DFT (LDA) run on YCoIr₄ in Cmmm, no. 65, external pressure of 10 GPa finished: density of states within about 0.2 eV of the Fermi energy = 1.265 states/eV per atom
DFT-r2SCAN run on Zr(O₀.₉₃₇₅S₀.₀₆₂₅)₂ in P2₁/c, no. 14, disordered solid solution finished: E_f = -3.55 eV per atom
DFT-r2SCAN run on Mg₂ZnRuO₆ in R3, no. 146 finished: Bader partial charge averaged over Mg sites = 1.76 e, Bader partial charge averaged over Zn sites = 1.40 e, Bader partial charge averaged over Ru sites = 2.22 e, Bader partial charge averaged over O sites = -1.19 e
r2SCAN with HSE06 band edges run on La₆WO₁₂ in R3̄, no. 148, N on the O site (NO), 18f (0.04, 0.86, 0.89) finished: zero-phonon energy for electron capture at a centre of charge 0 = 3.32 eV, dFC (electron capture, initial charge state 0) = 1.52 eV, average phonon energy for electron capture in charge state 0 = 47 meV, lower-bound estimate of the Huang–Rhys parameter S for electron trapping in charge state 0 = 32.5, classical CC-diagram barrier to nonradiative electron trapping by a defect of charge 0 = 0.53 eV, luminescence peak if a centre of charge 0 captures an electron radiatively = 1.80 eV
DFT-r2SCAN run on YRhSi in Pnma, no. 62 finished: Re εr at 633 nm wavelength = 6.7, imaginary part of the dielectric function at 633 nm = 14
r2SCAN+SOC run on Mg2Cr2O7 in P-1 finished: total spin magnetisation (μ₀M_spin) = 0.18 T
DFT-r2SCAN run on LaZn₄ deposited on 4H-SiC(0001) finished: interfacial energy σ = 1.73 J m⁻²
DFT-r2SCAN run on KNa₂AlO₃ in Pnma, no. 62 finished: average Bader volume of K = 19.0 Å^3, average Bader volume of Na = 8.6 Å^3, average Bader volume of Al = 3.5 Å^3, average Bader volume of O = 19.0 Å^3
r2SCAN+rVV10 run on PdCoO₂(011̄2) grown on Cd(101̄0) finished: interface separation energy = 1.42 J m⁻², shortest distance across the interface = 2.32 Å, contact potential difference V_CPD = 1.19 eV
DFT-PBEsol run on NaTi₂Cl₆ in P3̄1m, no. 162, neutral antisite Na on the Ti sublattice (NaTi), periodic cell with 27 atoms (remark: doubtful: it relaxed to a cell whose proportions differ from the given one's by over 8%) finished: net spin magnetization integrated over the cell = 6 μB, largest local magnetic moment (spin contribution) = 1.068 μB
r2SCAN+rVV10 run on SrLaAuTe₃ in Pnma, no. 62 finished: 1D u_rms(Sr) at 0 K = 0.050 Å, 1D u_rms(La) at 0 K = 0.039 Å, 1D u_rms(Au) at 0 K = 0.048 Å, 1D u_rms(Te) at 0 K = 0.041 Å
DFT-r2SCAN run on Hf₄CN₃ in Pm3̄m, no. 221 finished: phonon cutoff frequency = 636 cm-1, arithmetic mean of the phonon frequencies = 330 cm-1, Debye temperature θD from the average phonon frequency = 633 K, widest phononic band gap = 254 cm-1, zero-point energy = 61.4 meV/atom, heat capacity per unit mass at constant volume and 298 K = 0.204 J/g·K
rev-vdW-DF2 run on Pb₄CGe₃ in P4̄m2, no. 115 (remark: without LO-TO splitting) finished: ω_max(Γ) = 354 cm-1
DFT-r2SCAN run on SrNi₂Ir in R3̄m, no. 166 finished: R at λ = 450 nm = 54 %, R at λ = 550 nm = 56 %, R at λ = 633 nm = 57 %, R at λ = 650 nm = 57 %
r2SCAN+rVV10 run on Mg₂CdSeS₂ in Cmc2₁, no. 36, (110) slab, outermost layer MgS, subsurface CdSe finished: calculated band gap at the surface = 2.93 eV
r2SCAN+rVV10 run on BaSn₂S₅ in Pccn, no. 56, temperature: 600 K finished: percentage ratio of third-order to harmonic forces under classical thermal sampling = 26, % of heat-carrying phonon scattering from 4ph processes = 11, coherence contribution to lattice thermal conductivity in percent = 24